Computed values

In$_7$Sn$_2$ [#162] by PET-OMat-S (machine-learned potential) → cell volume (9 atoms) 250.2 Å³, volume per atom 27.80 Å³
Ba2TiSnO6 [Fm-3m] by GGA-PBEsol → volume of the conventional unit cell 534.7 Å³, number of formula units Z 4, volume per atom 13.37 Å³
Ag$_5$NO$_4$Se [#129] by MACE-MPA-0 (machine-learned potential) → conventional cell volume 339.8 Å³, number of atoms in the cell 22
CdHgZnS$_3$ [#156] by MACE-MPA-0 (machine-learned potential) → volume of the conventional unit cell (Z = 1) 146.8 Å³
TaZr$_3$Mo$_3$Al [#146] by optB86b-vdW → volume of the unit cell (hexagonal axes) 434.8 Å³, number of atoms in the cell 24
ordered SnTe$_{0.5}$S$_{0.5}$ [#166] by r2SCAN+rVV10 → cell volume V (hexagonal axes, 12 atoms) 332.5 Å³, volume per atom 27.71 Å³
ScRhSnAl4 [P4/mmm] by HSE → unit cell volume (Z = 1) 124.6 Å³
CsVF$_4$ [#59] by r2SCAN+U → unit cell volume (Z = 4) 395.5 Å³